Compound & Space group & System & Functional & Result \\
\hline
Ag1 O8 Sc1 Se2 & C2/m & at T = 300 K & DFT-r2SCAN & median speed (heat carriers along the worst direction) 0.96 km/s \\
La1 Mo1 O4 & Cmcm & at T = 300 K & r²SCAN+U & median speed (heat carriers along the worst direction) 1.8 km/s; median lifetime (heat carriers along the worst direction) 14 ps \\